When HgCdSeS (R3m) is calculated with r2SCAN+rVV10 shifted to the HSE06 gap, the n(0) is 2.83, the ion-clamped dielectric constant is 8.00, the refractive index at a wavelength of 589 nm is 2.77, the static electronic birefringence is 0.157, the optical birefringence at 589 nm is 0.017 and the direct-transition absorption onset at α = 1 × 10⁴ cm⁻¹ is 0.71 eV.
When C8H7ClFNO (Cc) is calculated with r2SCAN+rVV10 shifted to the HSE06 gap, the n(0) is 1.74, the ion-clamped dielectric constant is 3.02, the refractive index at a wavelength of 589 nm is 1.78, the static electronic birefringence is 0.262, the optical birefringence at 589 nm is 0.290 and the Abbe number is 23.
We ran r2SCAN shifted to the HSE06 gap on AcIO5 (C2/c) and found that its n(0) is 1.89, its ion-clamped dielectric constant is 3.56, its refractive index at a wavelength of 589 nm is 1.93, its static electronic birefringence is 0.035, its optical birefringence at 589 nm is 0.043 and its Abbe number is 30.
We ran r2SCAN+rVV10 shifted to the HSE06 gap on I3K2Tl (Immm) and found that its n(0) is 1.94, its ion-clamped dielectric constant is 3.75, its refractive index at a wavelength of 589 nm is 2.02, its static electronic birefringence is 0.039, its optical birefringence at 589 nm is 0.061 and its Abbe number is 16.